Crystal & Symmetry & Functional & Co 3d partial density of states at the Fermi level per eV per Co atom & Ni 3d partial density of states at the Fermi level per eV per Ni atom & Pt 5d partial density of states at the Fermi level per eV per Pt atom \\
\hline
Co2Ni2Pt3 & C2/m & DFT-r2SCAN & 0.87 & 0.88 & 0.60 \\